Calculated properties

Cr2GaC [P63/mmc]
functional: r2SCAN, from the Fermi surface
mean intraband plasma frequency: 2.46 eV

K$_{3}$SrHf$_{2}$W$_{2}$O$_{12}$ [No. 115]
functional: r2SCAN+rVV10, from the Fermi surface
mean intraband plasma frequency: 2.71 eV

NbMo [No. 221]
functional: r2SCAN, from the Fermi surface
mean intraband plasma frequency: 8.41 eV

LaNb$_{3}$O$_{8}$ [No. 51]
functional: r2SCAN, from the Fermi surface
mean intraband plasma frequency: 2.11 eV

Heusler Ni$_{2}$ZnGe
functional: r2SCAN, from the Fermi surface
mean intraband plasma frequency: 6.94 eV

MgNi$_{4}$Al$_{8}$ [No. 139]
functional: r2SCAN, from the Fermi surface
mean intraband plasma frequency: 4.57 eV

TaNi$_{3}$Pt$_{4}$ [No. 139]
functional: r2SCAN, from the Fermi surface
mean intraband plasma frequency: 2.84 eV